Crystal & Space group & Method & Result \\
\hline
rhombohedral Ca4Zn3Ge & R-3m, no. 166 & DFT-r2SCAN & plasma frequency 4.67 eV; root mean square (RMS) electron velocity on the Fermi surface 5.61 ×10⁵ m/s; ρλ 13.3 ×10⁻¹⁶ Ω m²; minimum unscreened plasma frequency 4.51 eV; maximum plasma frequency 4.75 eV; ρλ along the most favorable axis 12.9 ×10⁻¹⁶ Ω m² \\
Na2RhNpSe4 & P2/m & DFT-r2SCAN & computed E_g 0.1 eV \\